compound & space group & system & method & electrical resistivity due to phonon scattering at 77 K in the Ziman approximation, using r2SCAN with any correction for spin-orbit interaction [μΩ-cm] \\
\hline
AuSb & P63/mmc & spin-orbit: if heavy & the Boltzmann equation for a metal (r2SCAN, scaled by Ziman's formula, with PBEsol's spin-orbit correction) & 4.56 \\